Computed values

rhombohedral SrAuNiZn (space group R3m) was studied in r²SCAN (remark: doubtful), where its ρph(300 K) in the ab plane equals 51.65 uOhm cm, its phonon-limited resistivity along the c axis at 300 K equals 323.0 uOhm cm, its electron-phonon mass enhancement parameter λ equals 1.417 and its mean free path of electrons at 300 K equals 2.042 nm.
tetragonal Ti₄CN (space group I-4m2) was studied in r²SCAN, where its ρph(300 K) in the ab plane equals 27.92 uOhm cm, its phonon-limited resistivity along the c axis at 300 K equals 30.52 uOhm cm, its electron-phonon mass enhancement parameter λ equals 0.320 and its mean free path of electrons at 300 K equals 5.436 nm.
tetragonal Sc₃Ru₂Cu (space group P4/mmm) was studied in r²SCAN, where its ρph(300 K) in the ab plane equals 11.13 uOhm cm, its phonon-limited resistivity along the c axis at 300 K equals 8.602 uOhm cm, its electron-phonon mass enhancement parameter λ equals 0.222 and its mean free path of electrons at 300 K equals 13.74 nm.
rhombohedral Y₂Rh₃Si (space group R-3m) was studied in r²SCAN, where its ρph(300 K) in the ab plane equals 37.66 uOhm cm, its phonon-limited resistivity along the c axis at 300 K equals 15.44 uOhm cm, its electron-phonon mass enhancement parameter λ equals 0.465 and its mean free path of electrons at 300 K equals 6.140 nm.
ZrMo4VN6 (space group R3) (on the lattice of ZrNb4VN6) was studied in r²SCAN, where its ρph(300 K) in the ab plane equals 50.87 uOhm cm, its phonon-limited resistivity along the c axis at 300 K equals 470.9 uOhm cm, its electron-phonon mass enhancement parameter λ equals 0.818 and its mean free path of electrons at 300 K equals 1.994 nm.
hexagonal HfMoP (space group P-62m) was studied in r²SCAN, where its ρph(300 K) in the ab plane equals 66.42 uOhm cm, its phonon-limited resistivity along the c axis at 300 K equals 27.03 uOhm cm, its electron-phonon mass enhancement parameter λ equals 0.275 and its mean free path of electrons at 300 K equals 6.702 nm.
trigonal Mg₂Ti₄CN (space group P-3m1) was studied in r²SCAN, where its ρph(300 K) in the ab plane equals 20.57 uOhm cm, its phonon-limited resistivity along the c axis at 300 K equals 60.19 uOhm cm, its electron-phonon mass enhancement parameter λ equals 0.293 and its mean free path of electrons at 300 K equals 6.718 nm.
Within r²SCAN, tetragonal Mo₂SiP (space group P4mm) is found to have a ρph(300 K) in the ab plane of 17.15 uOhm cm, a phonon-limited resistivity along the c axis at 300 K of 16.16 uOhm cm, an electron-phonon mass enhancement parameter λ of 0.358 and a mean free path of electrons at 300 K of 8.609 nm.
Within r²SCAN, tetragonal HfMo₅Ge₂ (space group P-4m2) is found to have a ρph(300 K) in the ab plane of 25.93 uOhm cm, a phonon-limited resistivity along the c axis at 300 K of 42.12 uOhm cm, an electron-phonon mass enhancement parameter λ of 0.511 and a mean free path of electrons at 300 K of 4.693 nm.
tetragonal TiAl₂Si (space group I-4m2) (lattice fixed to that of ZrAl₂Si) was studied in r²SCAN (remark: doubtful), where its ρph(300 K) in the ab plane equals 48.71 uOhm cm, its phonon-limited resistivity along the c axis at 300 K equals 115.1 uOhm cm, its electron-phonon mass enhancement parameter λ equals 0.230 and its mean free path of electrons at 300 K equals 9.342 nm.
Within GGA-PBEsol, tetragonal CaLu₂AlO (space group P4/mmm) (lattice fixed to that of CaY₂AlO) is found to have a ρph(300 K) in the ab plane of 34.85 uOhm cm, a phonon-limited resistivity along the c axis at 300 K of 39.02 uOhm cm, an electron-phonon mass enhancement parameter λ of 0.435 and a mean free path of electrons at 300 K of 6.133 nm.
tetragonal Hf₃TiC₄ (space group I4/mmm) was studied in r²SCAN, where its ρph(300 K) in the ab plane equals 18.60 uOhm cm, its phonon-limited resistivity along the c axis at 300 K equals 16.55 uOhm cm, its electron-phonon mass enhancement parameter λ equals 0.234 and its mean free path of electrons at 300 K equals 17.61 nm.